Rh₃Ni₆Sb₇Te₅ (space group P31m, trigonal), (0001) surface, slab: large by the study of adsorption in BEEF-vdW (on RPBE's structures) -> σ_BEEF-vdW(ΔE_ads(C)) 0.25 eV, BEEF-vdW uncertainty in the adsorption energy of CH₃ 0.19 eV, σ_BEEF-vdW(ΔE_ads(C) − ΔE_ads(CH₃)) 0.38 eV